Calculated properties

Ba<sub>2</sub>LaWO<sub>6</sub> [C2/m]
functional: r2SCAN+U
vibrational contribution to the entropy at 50 K: 33 J/(mol K)
vibrational contribution to the entropy at 100 K: 95 J/(mol K)
vibrational contribution to the entropy at 200 K: 202 J/(mol K)
vibrational contribution to the entropy at 298 K: 281 J/(mol K)
vibrational contribution to the entropy at 600 K: 440 J/(mol K)
vibrational contribution to the entropy at 1000 K: 563 J/(mol K)

CaCo<sub>2</sub>Si<sub>2</sub> [I4/mmm], -2.4% biaxial strain in the (001) plane
functional: PBEsol+DMFT
coefficient of the T-linear term in the electronic heat capacity: 5.000 mJ/(mol K²)

ScGeSi [Cmcm]
functional: r2SCAN, quasi-harmonic to first order, at constant pressure, with the electrons' part, if any
r2SCAN-calculated heat capacity Cp at room temperature: 70.2 J/(mol K)

La<sub>8</sub>AgIn<sub>2</sub> [Immm]
functional: r²SCAN
E above hull: 57 meV/atom
cohesive energy per atom: 3.83 eV/atom
electronic density of states at the Fermi level N(E<sub>F</sub>): 1.07 per eV per atom
bare linear specific-heat coefficient γ<sub>b</sub>: 27.8 mJ/(mol K²)
density ρ: 6.76 g/cm^3